Simulation summary

With r2SCAN+rVV10, we obtain for CaLa5S6 in C2/m a DOS at the Fermi level of 0.44 per eV per atom. Calculations on MgPt4P6 in C2/c with r2SCAN meta-GGA yield a DOS at the Fermi level of 0.082 per eV per atom. With r2SCAN meta-GGA, we obtain for SrAlSn2 in P21/m a DOS at the Fermi level of 0.22 per eV per atom. With r2SCAN meta-GGA, we obtain for YRhGe3 in I4mm a DOS at the Fermi level of 0.27 per eV per atom. With r2SCAN meta-GGA, we obtain for Zr4Os2N in Fd-3m a DOS at the Fermi level of 0.33 per eV per atom. Calculations on SrFePdAl5 in Imm2 with r2SCAN meta-GGA yield a DOS at the Fermi level of 0.34 per eV per atom. Calculations on TaVS4 in P2/m with r2SCAN+rVV10 yield a DOS at the Fermi level of 0.30 per eV per atom. Calculations on SmCoAsO in P4/nmm with r2SCAN meta-GGA yield a DOS at the Fermi level of 0.23 per eV per atom. Calculations on Ti6Nb5Au in Immm with r2SCAN meta-GGA yield a DOS at the Fermi level of 1.38 per eV per atom. With r2SCAN+rVV10, we obtain for Bi9Sb in Cm a DOS at the Fermi level of 0.062 per eV per atom. With r2SCAN meta-GGA, we obtain for Co2RuIr2 in P-3m1 a DOS at the Fermi level of 0.83 per eV per atom. Calculations on Sc3Hf2Co2 in C2/m with r2SCAN meta-GGA yield a DOS at the Fermi level of 0.79 per eV per atom.